First-principles data

LDA run on TiWNi2Si2 [P21/m], at 5 GPa finished: theoretical E_gap = 0.00 eV
HSE06 run on As2Te3O11 [P-1], (010) surface, ending in O over Te, half a plane of O and As, from the bulk band edges finished: surface EA = 2.58 eV
r2SCAN run on Ti6Ge5(110) surface [Ibam], Ge-terminated, with Ge and Ge beneath finished: mean of the two principal surface stresses (tension positive) = 2.7 N/m
r2SCAN run on Tm2Mo2C3 [C2/m] finished: compression modulus = 173 GPa
r²SCAN+rVV10 run on Cs2Li2PaS4 [C2/m] finished: volume per atom = 26.3 A^3/atom
r2SCAN run on Ba3Al4Sb2Si4O22 [P-3] finished: volume per atom = 14.9 A^3/atom
WC run on Hf2N [I41/amd] (remark: doubtful: it includes the strain energy of another functional's geometry) finished: formation energy per atom = -1.49 eV per atom
HSE06 run on RbKHgTe [F-43m] finished: C44 = 9.55 GPa, ν (Hill average) = 0.251, polycrystalline longitudinal elastic wave velocity vl = 2.296 km/s, transverse elastic wave velocity in the polycrystal = 1.323 km/s, Debye temperature from elastic wave velocities = 128.9 K
LDA run on Ta2Mo3C2N3 [P3m1] finished: density of states within about 0.2 eV of the Fermi energy = 0.210 states/eV per atom
r²SCAN+U run on RbNiRu2O8 [C2/m] finished: maximum sphere-projected spin moment = 1.57 μ_B
r²SCAN+U run on Mn5OF11 [P1] finished: principal EFG component Vzz at the O site = -11.1 ×10²¹ V/m², ηQ(O) = 0.11, absolute value of eQV_zz/h at the oxygen nucleus = 6.84 MHz, position of the highest-frequency peak in the oxygen NQR spectrum = 2.05 MHz
r²SCAN+rVV10 run on Mg3GaBi2 [C2/m] finished: resistivity–mean free path product along the worst axis = 35.1 ×10⁻¹⁶ Ω m²
r²SCAN with HSE06 band edges run on brannerite CdV2O6, native O interstitial (O(i)) finished: (4+/3+) charge transition level below the CBM = 3.59 eV, (+/0) charge transition level above the VBM = 1.29 eV, donor ionization energy (+/0) = 2.40 eV, (0/2-) charge transition level above the VBM = 2.73 eV, (0/2-) charge transition level below the CBM = 0.96 eV
r²SCAN+SOC run on NdAlO3 perovskite [R-3c], mobile holes (h⁺) finished: S at carrier concentration 1e+18 cm⁻³ and T = 600 K = 812 uV/K, S at carrier concentration 1e+19 cm⁻³ and T = 600 K = 614 uV/K, S at carrier concentration 1e+20 cm⁻³ and T = 600 K = 416 uV/K, S at carrier concentration 1e+21 cm⁻³ and T = 600 K = 224 uV/K
r2SCAN run on ScAlGe [Cmcm] finished: ρa(300 K) = 16 micro-ohm cm, b-axis resistivity at 300 K = 30 micro-ohm cm, c-axis resistivity at 300 K = 20 micro-ohm cm
r2SCAN run on TaW2MnB4 [Pmm2] finished: mean atoms-in-molecules (AIM) basin volume for Ta = 11.7 Å³, mean atoms-in-molecules (AIM) basin volume for W = 13.4 Å³, mean atoms-in-molecules (AIM) basin volume for Mn = 9.3 Å³, mean atoms-in-molecules (AIM) basin volume for B = 8.4 Å³
r²SCAN+rVV10 run on Cs2Ge3Cl8 [C2/m] finished: energy above hull (E_hull) = 105 meV/atom, atomization energy per atom = 3.21 eV per atom, mass density = 3.14 g cm⁻³
r²SCAN+D3(BJ)-ATM run on ZrV2O7 [Pa-3], As substituting for O (As(O)) (next to 1 V), site fraction 1/28 (remark: doubtful: it includes the strain energy of another functional's geometry) finished: substitutional energy = 5.72 eV
r2SCAN run on La2HfN2Te2 [I4/mmm] finished: dimensionless Fröhlich coupling strength for electrons = 1.36, electron polaron binding energy = 47 meV, m*_pol (electron) = 0.54 m_e, αh = 1.23, Eb (hole polaron) = 46 meV, m* (hole polaron) = 0.57 m_e
PBEsol run on ScAlO3 [R3c] finished: mh* (harmonic average over directions) = 1.096 m_e, shear modulus (VRH average) = 103.3 GPa, VRH-averaged elastic modulus E = 262.4 GPa, C11 = 382.5 GPa, C12 = 177.3 GPa; vs measured: ScAlO3 (perovskite, Pnma): shear modulus = 140 GPa (isotropic aggregate value)
PBEsol run on SrLiCuO2 [Imma], superlattice, 1/1 stacking finished: mh* (harmonic average over directions) = 0.794 m_e
r2SCAN run on CaNi2Sn [Pmma] finished: reflectance at 450 nm = 51 %, reflectance at 550 nm = 53 %, reflectance at 633 nm = 60 %, reflectance at 650 nm = 61 %
HSE06 run on TeO2 [Fdd2], F substituting for O (FO) (remark: further charges may be stable) finished: (+/-) charge transition level above the VBM = 2.86 eV, (+/-) charge transition level below the CBM = 1.54 eV
PBEsol run on Cu2InGaTe2Se2 [P1] finished: lowest optical phonon frequency at Γ (imaginary shown as negative) = 55.19 cm⁻¹